Calculated properties

At the DFT-r2SCAN level, MgPd5Te (P4/mmm) shows a states at the Fermi level per eV per atom of its element (Pd 4d) of 0.24, a states at the Fermi level per eV per atom of its element (Te 5s) of 0.022 and a states at the Fermi level per eV per atom of its element (Te 5p) of 0.49.